DFT results

## ZrNi4B4 [P42/nmc]
r2SCAN meta-GGA results
Zr 4d PDOS at E_F (states/eV/Zr atom): 0.71
Ni 3d PDOS at E_F (states/eV/Ni atom): 0.54
B 2p PDOS at E_F (states/eV/B atom): 0.26

## Mn₂PdAu [Pmmm]
r2SCAN meta-GGA results
Mn 3d PDOS at E_F (states/eV/Mn atom): 0.20
Pd 4d PDOS at E_F (states/eV/Pd atom): 0.11
Au 5d PDOS at E_F (states/eV/Au atom): 0.064

## Ti₂Pt₉Sb [P4/mmm]
r2SCAN meta-GGA results
Ti 3d PDOS at E_F (states/eV/Ti atom): 0.78
Pt 5d PDOS at E_F (states/eV/Pt atom): 0.46
Sb 5s PDOS at E_F (states/eV/Sb atom): 0.035
Sb 5p PDOS at E_F (states/eV/Sb atom): 0.97

## Pd₈Ga₂Al [Immm]
r2SCAN meta-GGA results
Pd 4d PDOS at E_F (states/eV/Pd atom): 0.23
Ga 4s PDOS at E_F (states/eV/Ga atom): 0.079
Ga 4p PDOS at E_F (states/eV/Ga atom): 0.31
Al 3p PDOS at E_F (states/eV/Al atom): 0.21

## Y6ZnTe3S2 [C2/m]
r2SCAN+rVV10 results
Y 4d PDOS at E_F (states/eV/Y atom): 0.57
Zn 3d PDOS at E_F (states/eV/Zn atom): 0.021
Te 5s PDOS at E_F (states/eV/Te atom): 0.006
Te 5p PDOS at E_F (states/eV/Te atom): 0.095
S 3p PDOS at E_F (states/eV/S atom): 0.042

## La₂NiIn₈ [P4/mmm]
r2SCAN meta-GGA results
La 5d PDOS at E_F (states/eV/La atom): 0.54
La 4f PDOS at E_F (states/eV/La atom): 0.13
Ni 3d PDOS at E_F (states/eV/Ni atom): 0.50
In 5s PDOS at E_F (states/eV/In atom): 0.070
In 5p PDOS at E_F (states/eV/In atom): 0.27

## ScAuAl [P6̄2m]
r2SCAN meta-GGA results
Sc 3d PDOS at E_F (states/eV/Sc atom): 0.60
Au 5d PDOS at E_F (states/eV/Au atom): 0.062
Al 3p PDOS at E_F (states/eV/Al atom): 0.33

## Sc₂RhGa₅ [I4/mmm]
r2SCAN meta-GGA results
Sc 3d PDOS at E_F (states/eV/Sc atom): 0.68
Rh 4d PDOS at E_F (states/eV/Rh atom): 0.68
Ga 4s PDOS at E_F (states/eV/Ga atom): 0.074
Ga 4p PDOS at E_F (states/eV/Ga atom): 0.19

## CaPd₁₄Bi [P4/mmm]
r2SCAN meta-GGA results
Ca 3d PDOS at E_F (states/eV/Ca atom): 0.11
Pd 4d PDOS at E_F (states/eV/Pd atom): 1.15
Bi 6s PDOS at E_F (states/eV/Bi atom): 0.10
Bi 6p PDOS at E_F (states/eV/Bi atom): 0.39

## Zr2Rh3Si [R-3m]
r2SCAN meta-GGA results
Zr 4d PDOS at E_F (states/eV/Zr atom): 0.75
Rh 4d PDOS at E_F (states/eV/Rh atom): 0.29
Si 3p PDOS at E_F (states/eV/Si atom): 0.19

## La₆Ge₂SbTe₃ [C2/m]
r2SCAN+rVV10 results
Te 5s PDOS at E_F (states/eV/Te atom): 0.001
Te 5p PDOS at E_F (states/eV/Te atom): 0.042

## Y₂Au₃Al₄Sn [P4̄m2]
r2SCAN meta-GGA results
Y 4d PDOS at E_F (states/eV/Y atom): 0.59
Au 5d PDOS at E_F (states/eV/Au atom): 0.065
Al 3p PDOS at E_F (states/eV/Al atom): 0.22
Sn 5s PDOS at E_F (states/eV/Sn atom): 0.037
Sn 5p PDOS at E_F (states/eV/Sn atom): 0.17